DFT results

r²SCAN predicts that CaFeOSe (Cmc21) has a net moment per formula unit of 0.00 μB. r²SCAN predicts that La5Co2Cu5 (C2/m) has a net moment per formula unit of 0.00 μB.